Simulation summary

1. ScPtIn [P6̄2m, No. 189], (112̄1)-oriented surface: r2SCAN meta-GGA (remark: on the ScPt side of (11−21), nearest to Pt and Sc) CH₄ dissociated-state energy with the fragments next to each other (r2SCAN meta-GGA) 0.42 eV